Simulation summary

Nb6VAl (space group Cmmm) by r2SCAN -> volume 17.2 Å³/atom
rhombohedral PtSr₃As₂ (space group R-3c), temperature: 600, bands: hse06, carriers: electrons, doping: 19 by strained cells' stresses (r2SCAN) -> longitudinal modulus, as AMSET was given it 77 GPa
trigonal S (space group P3₂21), electrons in the conduction band by HSE06 + SOC -> Seebeck coefficient at 300 K (doping 1e+18 per cm³) -583 μV/K, Seebeck coefficient at 300 K (doping 1e+19 per cm³) -386 μV/K, Seebeck coefficient at 300 K (doping 1e+20 per cm³) -199 μV/K, Seebeck coefficient at 300 K (doping 1e+21 per cm³) -56 μV/K
alpha-Mg₄B₂S₆O₂₅ by r2SCAN -> quadrupole coupling size (S) 4.13 MHz, highest NQR line (S) 2.16 MHz
film of Ni(111) on PbF₂(111) by r2SCAN+rVV10 -> spacing 2.04 Å
K4Sr2TiP4 (space group Cc) by r2SCAN+rVV10 -> nearest neighbours (Ti–P) 2.38 Å, nearest neighbours (Sr–P) 3.06 Å, nearest neighbours (K–P) 3.15 Å
monoclinic Te₃Cl₂ (space group P2₁/c), neutral chlorine monovacancy, 4e site (0.22, 0.51, 0.67), under Cl-rich conditions by r2SCAN+rVV10 -> formation energy 1.99 eV
rhombohedral CrAgTe₂ (space group R-3m) by r2SCAN-L -> net magnetic moment 0.75 μB/atom
monoclinic Al₄Sr₅ (space group C2/m) by r2SCAN -> calculated band gap 0.00 eV
hexagonal YTeH (space group P6₃/mmc) by LDA -> lowest optical phonon at the zone centre (negative if imaginary) 101.0 cm⁻¹
CsKZrS3 (space group C2/c), K vacancy by DD-RSH-CAM -> transition level above valence band (+1/-1) 1.29 eV, transition level below conduction band (+1/-1) 2.72 eV
K3AmAs2S8 (space group C2/c) by r2SCAN+rVV10 -> calculated least direct gap 0.38 eV, calculated band gap with spin-orbit coupling 0.31 eV
Y2Co2Al (space group Immm) by r2SCAN -> colour CIELAB (L*) 77, colour CIELAB (a*) 2, colour CIELAB (b*) 1, colour CIELAB (C*) 2
Hf3SiO8 (space group I-42m), neutral Si vacancy, Si-rich by r2SCAN -> formation energy 12.77 eV
trigonal NpScAcO₆ (space group P-31c) by r2SCAN+U -> sizes of spin moments (with spin-orbit coupling, Np) 0.97 μB, net spin moment (with spin-orbit coupling) 0.94 μB per formula unit
Sr3Mo2N6 (space group Imm2), at 300 K by r2SCAN -> lattice thermal conductivity (a) 9.2 W/(m K), lattice thermal conductivity (b) 4.3 W/(m K), lattice thermal conductivity (c) 5.0 W/(m K)
CoMnS4 (space group P21/c) by r2SCAN -> plasma frequency 1.39 eV, rms Fermi velocity 2.18 ×10⁵ m/s, resistivity times mean free path 67.9 ×10⁻¹⁶ Ω m², lowest plasma frequency 1.22 eV, highest plasma frequency 1.50 eV, resistivity times mean free path along best axis 65.1 ×10⁻¹⁶ Ω m²
orthorhombic Zn₉Cu₂Ca₃ (space group Immm) by r2SCAN -> field gradient Vzz (Cu) 3.12 ×10²¹ V/m², field gradient's asymmetry (Cu) 0.37, quadrupole coupling size (Cu) 16.6 MHz, highest NQR line (Cu) 8.49 MHz
orthorhombic NbCrC₂ (space group Pmm2) by HSE06 -> density of states within about 0.2 eV of the Fermi level 0.511 states/eV per atom, mean Fermi velocity 3.547 10⁵ m/s, shear modulus (Hill average) 116.0 GPa, Young's modulus (Hill average) 310.9 GPa, Poisson's ratio (Hill average) 0.340, longitudinal speed of sound in a polycrystal 8.136 km/s
AgAlTeSe (space group I212121) by r2SCAN+rVV10 and r2SCAN -> elastic constant (C44) 20.1 GPa, elastic constant (C55) 19.2 GPa, elastic constant (C66) 24.0 GPa
monoclinic EuNaP₂O₇ (space group P2₁/c) by r2SCAN -> bulk over shear modulus 1.91, longitudinal sound speed 5.65 km/s, transverse sound speed 3.13 km/s, mean sound speed 3.49 km/s, Debye temperature 447 K, minimum lattice thermal conductivity 1.2 W/(m K)
C15 Al₂Y by r2SCAN -> energy of the cheapest swap of two unlike atoms 3.64 eV
monoclinic CaSr₅O₆ (space group C2/m), (131) facet by r2SCAN (remark: on (131), nearest to O and Sr) -> barrier to splitting adsorbed H2 in r2SCAN 0.13 eV, barrier to splitting gaseous H2 in r2SCAN 0.051 eV, transition-state energy for splitting H2 in r2SCAN 0.05 eV
orthorhombic V₂NiSe₅ (space group Cmcm) by r2SCAN+rVV10 -> largest spin moment within a sphere 0.82 μB, mean spin splitting in the top 1 eV of filled states 0.018 eV, mean spin splitting in the bottom 1 eV of empty states 0.012 eV, best other order less best altermagnet -1.1 meV per magnetic atom